DFT results

r2SCAN+rVV10 predicts that Rb2GeOSe2 (C2/m) has a DOS effective mass m_d* of the conduction band of 0.40 m_e, an effective DOS N_c (T = 300 K) of 6.3e+18 cm⁻³, a spacing of the two lowest CBs of 1.42 eV, a hole mass of 2.6 m_e, a DOS effective mass m*_DOS (holes) of 3.2 m_e and an effective density of states in the valence band at room temperature of 1.5e+20 cm⁻³.
r²SCAN predicts that the 57Fe nuclear gamma resonance (NGR) spectrum of Y2FeIr4B4 (Fmmm) has a Fe Mössbauer shift δ (w.r.t. alpha-Fe) of 0.03 mm/s, a Fe quadrupole splitting of -0.63 mm/s, an electric field gradient (EFG) V_zz at iron nuclei of -3.79 ×10²¹ V/m² and an asymmetry parameter of the electric field gradient at Fe of 0.20.
r2SCAN+U gives a randomly mixed alloy of GdTixGa1−xO3 (x = 0.25) (Pnma) a formation energy per atom of -3.15 eV atom⁻¹.
r²SCAN predicts that Y3Mg3CuZnAl (P-6) has a B_0 of 61 GPa.
r²SCAN gives Sr2WO5 (C2/c) a formation energy per atom of -2.91 eV atom⁻¹.
r2SCAN with HSE06 band edges gives PtZn deposited on AlGaN2(10-10) (remark: this method failed its lab check) a Φ_Bn of 2.20 eV and a Φ_Bp of 1.98 eV.
r2SCAN+rVV10 predicts that Au2GeBr6 (C2/c) has a ⟨V_Bader⟩(Au) of 25.1 Å3, a ⟨V_Bader⟩(Ge) of 13.2 Å3 and a ⟨V_Bader⟩(Br) of 38.0 Å3.
r2SCAN+U gives Y5Mo2O12 (P21/m) a Mo–O nearest-neighbor distance of 1.88 Å and an Y–O nearest-neighbor distance of 2.21 Å.
r²SCAN predicts that Sr2MgPt3Zn4 (P-4m2) has an electric field gradient (EFG) V_zz at strontium nuclei of 3.23 ×10²¹ V/m², an asymmetry parameter of the electric field gradient at Sr of 0.18, a Sr NQCC (absolute value) of 23.8 MHz, a highest Sr NQR frequency of 3.96 MHz, an electric field gradient (EFG) V_zz at magnesium nuclei of 0.64 ×10²¹ V/m² and an asymmetry parameter of the electric field gradient at Mg of 0.00.
r²SCAN gives ZnVAsO6 (P-31c) an E_above_hull of 81 meV atom⁻¹, an E_coh of 4.69 eV atom⁻¹ and a ρ_calc of 5.27 g/cm3.
LDA+U predicts that C18H19Cl2FeN6O3S2 (Cc) has a total magnetic moment per atom of 0.10 μ_B/atom.
r2SCAN+U predicts that TlCr2HfO8 (P2/c) has a total magnetic moment per atom of 0.08 μ_B/atom.
PBEsol predicts that Zr2Sn (P63/mmc) has an elastic stiffness constant C44 of 48.06 GPa, a polarization-averaged intraband plasma energy of 1.928 eV, a Drude plasma energy ħω_p along the c axis of 2.533 eV, an orientation-averaged ρλ product of 50.08 10⁻¹⁶ Ω m², a (ρλ)_c of 30.75 10⁻¹⁶ Ω m² and a Hill-averaged Poisson ratio of 0.285.
PBEsol gives Mg4BeCdTe6 (Cm) a m_e* of 0.16 m_e.
r²SCAN predicts that Ba3LaRu2O9 (P63/mmc) has a m_e* of 2.20 m_e.
PBEsol predicts that GaAlP2 (P-4m2) ((001) in-plane biaxial strain of +1%) has a volume of 20.5 Å³ per atom.
r2SCAN+rVV10 and r2SCAN predicts that Bi2Se2S (R-3m) has an electron Fröhlich coupling constant of 0.501, an E_b (electron polaron) of 12 meV, a polaron effective mass m*_p (electron) of 0.18 m_e, a hole Fröhlich coupling constant of 0.657, a h⁺ polaron binding energy of 15 meV and a hole polaron effective mass of 0.33 m_e.
HSE06+D3 predicts that CuSO4·5H2O (P-1) has a calculated smallest direct gap of 4.50 eV.
r²SCAN predicts that Tl2Ru2O7 pyrochlore has a B/G ratio of 2.13, a speed of longitudinal sound waves of 5.60 km s⁻¹, a S-wave velocity V_S of 3.01 km s⁻¹, a mean sound velocity v_m of 3.36 km s⁻¹, a Debye temp. of 436 K and an amorphous limit of the lattice thermal conductivity of 1.2 W/m·K.
r²SCAN gives Sc2GeSe (R-3m) (remark: metallic, and in good metals electrons carry most of the heat) an electronic contribution to the thermal conductivity at room temperature (Wiedemann–Franz law) of 29 W/m·K, a B/G ratio of 1.57, a speed of longitudinal sound waves of 5.54 km s⁻¹, a S-wave velocity V_S of 3.25 km s⁻¹, a mean sound velocity v_m of 3.60 km s⁻¹, a Debye temp. of 389 K and an amorphous limit of the lattice thermal conductivity of 0.88 W/m·K.
r²SCAN gives HfZr2Ir2PdAl3 (Amm2) a real part ε_1 of the complex permittivity for 633 nm light of 5.6 and an imaginary dielectric function ε_2(633 nm) of 27.
r²SCAN gives Y2AgGa2 (C2/m) a reflectance (λ = 450 nm) of 40 %, a reflectance (λ = 550 nm) of 44 %, a reflectance (λ = 633 nm) of 53 % and a reflectance (λ = 650 nm) of 54 %.
r²SCAN predicts that HfTi2Ni4Sb4 (I-42m) has a specific isochoric heat capacity c_v at T = 298 K of 0.256 kJ/(kg K).
r²SCAN gives LiLa2HO3 (Immm) a formation energy per atom of -2.79 eV atom⁻¹.